Compound, Symmetry, Functional, min. optical phonon freq. at Γ (imag. as negative) [cm^-1], Mean coefficient of linear thermal expansion at room temperature [10⁻⁶/K], Average Grüneisen parameter at room temperature, C_p at room temperature [J/(mol K)], Entropy at 298.15 K [J/(mol K)]
Ga3NP2, Imm2, DFT (r2SCAN), 126.4, 5.374, 0.867, 124.68, 136.80